First-principles data

## HfO4Zr (P-4m2, tetragonal)
r²SCAN results
cell volume: 66.72 Å³
number of atoms in the cell: 6
volume per atom: 11.12 Å³

## GaTi3 (I4/mmm, tetragonal)
GGA-PBEsol results
cell volume (Z = 2): 126.1 Å³

## Mo2O9W (P-3m1, trigonal)
PBE+U results
cell volume (12 atoms): 167.2 Å³

## CaS6Sr (P-4, tetragonal)
BEEF-vdW results
cell volume: 179.4 Å³
number of formula units Z: 1

## AgSb2U (P4/nmm, tetragonal)
PET-OMat-S (machine-learned potential) results
cell volume: 195.7 Å³
number of atoms in the cell: 8

## Cu2Sb (P4/nmm)
PET-OMat (a learned potential that was trained on PBE), at its own relaxed structure and not DFT's results
cell volume: 98.76 Å³
number of atoms in the cell: 6

## Al3O7P (R3m, rhombohedral)
r2SCAN+rVV10 results
cell volume (hexagonal axes, Z = 3): 332.4 Å³

## C2CaO6Sr (P2_1/c, monoclinic)
r²SCAN results
cell volume: 266.0 Å³
number of formula units Z: 2
volume per atom: 13.30 Å³

## SeTeZn2 (Cm, monoclinic)
MACE-MPA-0 (machine-learned potential) results
cell volume: 427.5 Å³
number of atoms in the cell: 16
volume per atom: 26.72 Å³

## NbPRh (Pnma, orthorhombic)
HSE results
cell volume (12 atoms): 167.4 Å³
volume per atom: 13.95 Å³

## As2BrCl6K (Ima2, orthorhombic)
r2SCAN+rVV10 results
cell volume (Z = 4): 1206 Å³

## NTiZnZr (P2/m, monoclinic)
PET-OMat-S (machine-learned potential) results
cell volume (Z = 2): 119.2 Å³

## Si2TaW (P-6m2, hexagonal)
PET-OMAD-S (machine-learned potential) results
cell volume: 60.57 Å³
number of formula units Z: 1

## AlAsBiP (P3m1, trigonal)
GGA-PBE results
cell volume (4 atoms): 113.6 Å³

## AtH2LiNa2 (I4/mmm, tetragonal)
PET-MAD-S 1.6 (machine-learned potential) results
cell volume (Z = 2): 226.3 Å³

## L10 FeNi
r2SCAN-L results
cell volume: 22.35 Å³
number of atoms in the cell: 2

## Li2CdSiSe4 (Pmn21)
GGA-PBEsol results
cell volume (16 atoms): 378.6 Å³
volume per atom: 23.66 Å³

## CdSe4Zn3 (I-42m, tetragonal)
r2SCAN+rVV10 results
cell volume: 381.1 Å³
number of formula units Z: 2

## Fe (Im-3m, cubic)
WC results
cell volume: 21.96 Å³
number of atoms in the cell: 2

## GeMg4O8Si (I-4, tetragonal)
SevenNet-0 (machine-learned potential) results
cell volume: 339.4 Å³
number of formula units Z: 2

## Mn2Al2Si (P4/nmm)
r²SCAN results
cell volume (Z = 2): 138.0 Å³

## Nb3O10Ru2 (Pna2_1, orthorhombic)
r²SCAN results
cell volume (60 atoms): 676.8 Å³

## C5Y4 (Pmc2_1, orthorhombic)
r²SCAN results
cell volume: 289.6 Å³
number of formula units Z: 2
volume per atom: 16.09 Å³

## SrCu2Al3 (P6/mmm)
r²SCAN results
cell volume: 107.5 Å³
number of atoms in the cell: 6
volume per atom: 17.91 Å³